Computed values

| compound | space group | theory | result |
|---|---|---|---|
| Pt₄Pd₃NiSi₈ | #6 | DFT-PBEsol | volume of the conventional unit cell (16 atoms) 230.3 Å³; volume per atom 14.40 Å³ |
| MnFe₃PtNi₃ | #44 | DFT-PBEsol | cell volume 183.7 Å³; number of atoms in the cell 16 |
| NbRuSi | P-62m | MACE-MPA-0 (machine-learned potential) | volume of the unit cell 133.4 Å³; number of atoms in the cell 9 |
| YGa2 | C2/m | DFT-PBEsol | volume of the conventional unit cell 247.2 Å³; number of formula units Z 4; volume per atom 20.60 Å³ |
| InAlO3 | R3c | DFT-PBEsol | volume of the conventional unit cell (hexagonal axes, 30 atoms) 306.4 Å³; volume per atom 10.21 Å³ |
| Cd₃BeS₃Te | #160 | DFT (r2SCAN) | conventional cell volume (hexagonal axes, 24 atoms) 584.0 Å³ |
| Zr₄CN₃ | #38 | DFT-PBEsol | unit cell volume 197.5 Å³; number of formula units Z 2; volume per atom 12.34 Å³ |
| InSn | Pm-3m | DFT-PBE | cell volume V 56.70 Å³; number of atoms in the cell 2 |
| W5Re24 | I-43m | DFT (r2SCAN) | volume of the unit cell 878.1 Å³; number of formula units Z 2; volume per atom 15.14 Å³ |
| In₄GeSb₂Se | #121 | MS1 | cell volume (Z = 2) 520.7 Å³ |
| In₄BSb₅ | #44 | DFT-PBEsol | cell volume V (20 atoms) 611.7 Å³ |
| CoSi | #194 | DFT-PBE | volume of the conventional unit cell (Z = 2) 59.55 Å³ |
| beta-tungsten oxide (W₁₀O₂₉) | - | DFT-PBEsol | unit cell volume (78 atoms) 1076 Å³ |
| S | #139 | rVV10 | volume of the unit cell (4 atoms) 91.38 Å³ |
| WMoN₂ | #51 | DFT-PBE | volume of the unit cell 81.14 Å³; number of formula units Z 2 |
| Lu₁₆Ti₁₅SbO₅₆ | #166 | DFT (r2SCAN) | unit cell volume (hexagonal axes) 6051 Å³; number of formula units Z 6; volume per atom 11.46 Å³ |
| InGa₂Ge | #166 | DFT (r2SCAN) | unit cell volume (hexagonal axes) 257.6 Å³; number of atoms in the cell 12 |
| SnClI | #62 | r2SCAN+rVV10 | volume of the conventional unit cell (Z = 4) 379.0 Å³ |
| ZrNb2MoN4 | P-6m2 | DFT (LDA) | cell volume V (Z = 1) 84.64 Å³; volume per atom 10.58 Å³ |
| Sc₂W₃O₁₂ | #155 | DFT (r2SCAN) | conventional cell volume (hexagonal axes) 953.7 Å³; number of atoms in the cell 51 |
| RbHgOBr | #51 | DFT-PBE | unit cell volume (16 atoms) 545.6 Å³ |
| Ca5Te4Se | C2/m | DFT-PBEsol | volume of the conventional unit cell 600.5 Å³; number of formula units Z 2 |
| ScAg₂Al | #225 | DFT (LDA) | unit cell volume (Z = 4) 266.8 Å³ |
| ScAgSe₂ | #160 | PET-OMat-S+D3(BJ) (machine-learned potential) | unit cell volume (hexagonal axes, 12 atoms) 277.2 Å³ |